We ran r2SCAN+rVV10 on CsCl-type TlI (space group Pm-3m) (remark: without LO-TO splitting) and found that its highest phonon wavenumber at q = 0 (without LO–TO splitting) is 35 cm^-1. In experiments on TlI (Pm-3m), the zone-centre TO phonon is 52 cm⁻¹ (CsCl type).
When MgZn2S2Te (space group P3m1) (on the lattice of CdZn2S2Te) is calculated with PBE, the direction-averaged hole mass mh (harmonic mean) is 0.262 m₀.
When EuZrB2O6 (space group #163) is calculated with r2SCAN (remark: the magnetic order is undecided), the site magnetic moment (max.) is 6.77 μB, the saturation magnetic polarisation Js is 0.67 T and the energy of the lowest non-ferromagnetic order relative to the ferromagnetic state is 0.0 meV per magnetic atom.
When PbMgSe2 (space group #166) is calculated with PBE0@PBE, the calculated band gap is 1.70 eV.
When BiTlO2 (space group #13) is calculated with DD-r2SCANH with spin-orbit coupling, the DD-r²SCANH Eg(min. direct) − Eg(fundamental) is 0.06 eV.
When In (indium) (space group #139) (under biaxial strain of +1.5% in the (001) plane) is calculated with r2SCAN, the calculated band gap is 0.00 eV. In experiments on unstrained In (I4/mmm), the band gap is 0 eV (a metal, no gap).
We ran vdW-DF-cx on NiHfGe (space group #216) (lattice parameters set to HfNiSn values) and found that its total magnetic moment per atom is 0.00 Bohr magnetons per atom.
When Al2CuRh (space group #123) is calculated with LDA, the Debye temperature (elastic) is 460.3 K.
We ran r2SCAN on K2Na3V5O10 (space group R-3m) and found that its volume per atom is 11.0 A^3/atom.
When wurtzite AlN (space group P63mc) (+1% biaxial strain in the (0001) plane) is calculated with LDA, the conduction-band effective mass is 0.30 m₀.
We ran HSE06 on MgAl2O4 spinel (space group Fd-3m) and found that its calculated minimum direct energy gap is 7.25 eV.
We ran r2SCAN on Co3NaS5 (space group #63) and found that its site magnetic moment (max.) is 0.68 μB, its saturation magnetic polarisation Js is 0.00 T, its Fermi-level spin polarization magnitude is 0.0 % and its energy of the lowest non-ferromagnetic order relative to the ferromagnetic state is -12 meV per magnetic atom.